DFT results

| formula | symmetry | case | functional | εzz (z normal to the (001) plane) [%] |
|---|---|---|---|---|
| RbK2ReO4 | I-4 | -1.6% biaxial strain in the (001) plane | hybrid DFT (HSE06) | 2.800 |